DFT results

Compound  Space group  Functional  Result
Co1 Cu1  Fd3̄m  DFT-PBEsol  cell volume 347.6 Å³; number of formula units Z 16
LaGaO2  R-3m  DFT-r2SCAN  cell volume (hexagonal axes) 428.6 Å³; number of formula units Z 6
Pb3 Zr1  I4/mmm  DFT-PBE  cell volume 218.4 Å³; number of formula units Z 2
BiSBr (bismuth sulfobromide)  P3m1  rVV10  cell volume 90.96 Å³; number of formula units Z 1
Ag3 Cu1 Sr3  C2/m  DFT-r2SCAN  cell volume (Z = 4) 799.1 Å³
Sc4MnPd2Zn  R-3m  PET-OMat-S (machine-learned potential)  cell volume (hexagonal axes, Z = 3) 424.3 Å³
Bi1 Ta6  P4/nmm  r²SCAN+rVV10  cell volume (14 atoms) 276.4 Å³; volume per atom 19.74 Å³
F (fluorine)  Fmmm  r²SCAN+D3(BJ)  cell volume (8 atoms) 107.5 Å³; volume per atom 13.44 Å³